{"formula": "MnN", "sg": "F-43m, no. 216", "case": "(110) surface plane, MnN termination above MnN", "xc": "DFT (r2SCAN)", "outward relaxation of surface Mn atoms relative to the slab center [Å]": -0.20, "outward relaxation of surface N atoms relative to the slab center [Å]": 0.02}